Computed values

Crystal & Space group & System & Method & Remark & Formation energy with Fermi level in mid gap [eV] \\
\hline
F6 Hf1 Li2 & P$\bar{3}$1m & O substitutional on F, in the growth that favours it most & r²SCAN with HSE06 band edges & - & 1.54 \\
Cd4SeS3 & Pmn21 & Fe on Cd's site, site 4b at 0.24 0.66 0.98, in the growth that favours it most & r²SCAN+rVV10 with HSE06 band edges & - & 0.28 \\
Be1 Cu2 Si1 Te4 & I$\bar{4}$2m & interstitial H atom, in the growth that favours it most & r²SCAN+rVV10 with HSE06 band edges & - & 1.60 \\
Ba1 F1 Ga1 O4 Sr2 & I4/mcm & Ba vacancy, in the growth that favours it most & r²SCAN with HSE06 band edges & - & 0.07 \\
ordered MgGe$_{0.5}$Si$_{0.5}$N$_{2}$ & Pmn2$_{1}$ & C substitutional on N, site 4b at 0.24 0.81 0.09, in the growth that favours it most & r²SCAN with HSE06 band edges & further charges may be stable & 2.66 \\
Bi2 O6 Te1 & P2$_{1}$/c & F substitutional on O, site 4e at 0.26 0.78 0.1, in equilibrium with the phases into which the crystal would decompose & r²SCAN with HSE06 band edges & - & 0.88 \\
Ba2SrTeO6 & R-3 & K on Ba's site, in the growth that favours it most & r²SCAN with HSE06 band edges & - & -0.67 \\
Ba2NdSbO6 & R-3 & Nd vacancy, in the growth that favours it most & r²SCAN with HSE06 band edges & - & -0.28 \\
O1 Zn1 & P6$_{3}$mc & Li substitutional on Zn, site 2a at 0 0 0, in the growth that favours it most & r²SCAN with HSE06 band edges & further charges may be stable & 0.81 \\
As1 Bi1 O4 & P2$_{1}$/c & As vacancy, in the growth that favours it most & r²SCAN with HSE06 band edges & - & 3.74 \\
Ag1 Ga1 S4 Si1 & I$\bar{4}$ & F substitutional on S, in the growth that favours it most & r²SCAN with HSE06 band edges & - & 1.49 \\
HgZn3Te4 & Pmn21 & Zn on Hg's site, in the growth that favours it most & r²SCAN+rVV10 with HSE06 band edges & - & 0.05 \\
Cd1 Cu1 Ga1 S3 & Cm & Mg substitutional on Cu, in the growth that favours it most & r²SCAN with HSE06 band edges & - & 0.13 \\
Be1 Se4 Zn3 & I$\bar{4}$2m & Al substitutional on Zn, site 4d at 0 0.5 0.25, in the growth that favours it most & r²SCAN with HSE06 band edges & further charges may be stable & -0.05 \\
La1 O1 Sb1 Zn1 & P4/nmm & C substitutional on Sb, in the growth that favours it most & r²SCAN with HSE06 band edges & - & 2.71 \\
GeSiS4 & I-4 & interstitial H, in the growth that favours it most & r²SCAN with HSE06 band edges & further charges may be stable & 1.29 \\
Ag2 O2 Pd1 & Immm & O vacancy, in equilibrium with the phases into which the crystal would decompose & r²SCAN with HSE06 band edges & The perfect crystal gains by a distortion that a defect or a carrier set off in another calculation, so it is probably unstable at 0 K, and these numbers are for the undistorted form & 0.74 \\
Cl9 Cs5 Nb2 S4 & Immm & interstitial H atom, in the growth that favours it most & r²SCAN+rVV10 with HSE06 band edges & - & 1.54 \\
Bi1 P1 Sr2 Zn1 & P2$_{1}$/m & Al substitutional on Zn, in the growth that favours it most & r²SCAN+rVV10 with HSE06 band edges & - & 0.99 \\
I1 Se4 Tc3 & P2$_{1}$/c & Br substitutional on I, in the growth that favours it most & r²SCAN+rVV10 with HSE06 band edges & Its formation energy is below zero at every Fermi level, so either the crystal takes up this defect in bulk, or a competing phase that would limit it isn't listed & -0.35 \\
Ag1 Ga1 Te3 Zn1 & Cm & vanadium substitutional on Zn, in the growth that favours it most & r²SCAN+rVV10 with HSE06 band edges & - & 1.12 \\
Cu10 S13 Te4 & Cm & Cl substitutional on S, site 4b at 0.37 0.37 0.52, in the growth that favours it most & r²SCAN with HSE06 band edges & further charges may be stable & 0.79 \\
F4 Zr1 & P2$_{1}$/c & S substitutional on F, site 4e at 0.14 0.66 0.52, in the growth that favours it most & r²SCAN with HSE06 band edges & further charges may be stable & 2.56 \\
Ag4CdSi2S7 & Cc & Al on Si's site, site 4a at 0.35 0.33 0.79, in the growth that favours it most & r²SCAN with HSE06 band edges & - & -0.04 \\